First-principles data

* Ga2Sr5Zn5 (C2/m, #12): r2SCAN Vzz(Ga) 6.23 ×10²¹ V/m², ηQ(Ga) 0.49, size of the Ga NMR quadrupolar coupling CQ 25.8 MHz, frequency of the uppermost Ga NQR line 13.4 MHz
* GaHf2Zn3 (Pmm2, #25): r2SCAN reflectivity at 450 nm 43 %, reflectivity at 550 nm 48 %, reflectivity at 633 nm 49 %, reflectivity at 650 nm 49 %
* BaMn2OTe2 (Imm2, #44): r²SCAN+rVV10 modulus of rigidity 22 GPa, modulus of elasticity in tension 56 GPa
* SrPb2Br6·5H2O (C2/c, #15): r2SCAN B0 22 GPa
* NaO8P2Sb (C2/m, #12): r²SCAN shifted to the HSE06 gap static index of refraction (electronic only) 1.64, high-frequency relative permittivity 2.69, n at 589 nm 1.66, optical birefringence (λ → ∞) 0.058, double refraction for 589 nm light 0.065, Abbe number (νd) 51
* GeLaSi (Imma, #74): r2SCAN Vzz(La) 1.10 ×10²¹ V/m², ηQ(La) 0.83, size of the La NMR quadrupolar coupling CQ 5.49 MHz, frequency of the uppermost La NQR line 1.09 MHz, Vzz(Ge) -10.7 ×10²¹ V/m², ηQ(Ge) 0.67
* Ag4Sb4Sr3 (Immm, #71): r²SCAN+rVV10 modulus of rigidity 31.5 GPa, modulus of elasticity in tension 79.9 GPa, Poisson's ratio 0.27, volumetric mass density 6.88 g/cc, K 57.1 GPa, elastic anisotropy (universal index) 0.25
* Cs2HNa (R-3m, #166): r²SCAN+rVV10 volumetric mass density 2.48 g/cc, energy relative to competing phases 70 meV per atom, E_coh per atom 1.34 eV atom⁻¹, N(EF) 0.44 per eV per atom
* CaS4Sb2 (C2, #5): r²SCAN+rVV10 electron effective mass for density of states calculations 2.5 m0, electron effective density of states (Nc) at room temperature 9.8e+19 cm⁻³, energy distance from the lowest conduction band to the next 0.35 eV, hole effective mass mh* 1.1 m0, valence band DOS mass 2.0 m0, effective density of states in the valence band at room temperature 7.1e+19 cm⁻³
* Hg2O3Zn(001) surface (Cmc2_1, #36), half a plane of O termination above Zn: r2SCAN WF 5.63 eV
* Sb2TeS2 (R-3m): r²SCAN+rVV10 and r²SCAN combined IR intensity of all vibrational modes 7283 km/mol, ωLO,max 241 cm-1
* Ta6WBi (Pm-3): r2SCAN cell volume per atom 18.5 Å³/atom